First-principles data

Compound  Symmetry  Method  Resistivity due to phonon scattering at 77 K, calculated with Ziman's formula [μΩ·cm]
Y3GePo2  P-3m1, #164  the Boltzmann equation for a metal (r²SCAN, scaled by Ziman's formula, with PBEsol's spin-orbit correction)  8.22